Computed values

Task: estimate the r2SCAN+U result for NaSc2UO6 in R3.
Answer: energy above hull 78 meV/atom and density 5.70 g/cm³

Q: What does r2SCAN+rVV10 give for C4H6N6O in Cc?
A: The energy above hull is 215 meV/atom, the cohesive energy is 4.63 eV/atom and the density is 1.66 g/cm³.

Q: What does r2SCAN+U+rVV10 give for WTlK2Br8 in P-1?
A: The energy above hull is 78 meV/atom and the density is 4.68 g/cm³.

Q: What does r2SCAN give for AuCa2P in P2_1/m?
A: The energy above hull is 21 meV/atom, the cohesive energy is 3.85 eV/atom, the density is 5.41 g/cm³ and the formation energy with spin-orbit coupling is -1.096 eV/atom.

Task: estimate the r2SCAN result for NaV2AsO8 in C2/m.
Answer: energy above hull 15 meV/atom, cohesive energy 5.12 eV/atom and density 3.52 g/cm³

Q: What does r2SCAN+rVV10 give for PbCaNa2Br6 in R3?
A: The energy above hull is 23 meV/atom, the cohesive energy is 3.35 eV/atom, the density is 4.08 g/cm³ and the formation energy with spin-orbit coupling is -1.671 eV/atom.

Q: What does r2SCAN+rVV10 give for Sm2LaTl3S6 in C2/m (remark: 4f levels left out)?
A: The energy above hull is 5 meV/atom, the density is 6.27 g/cm³ and the formation energy with spin-orbit coupling is -1.680 eV/atom.

Q: What does r2SCAN+rVV10 give for NaLiSn2Br6 in R3?
A: The energy above hull is 33 meV/atom, the cohesive energy is 3.03 eV/atom, the density is 4.05 g/cm³ and the formation energy with spin-orbit coupling is -1.166 eV/atom.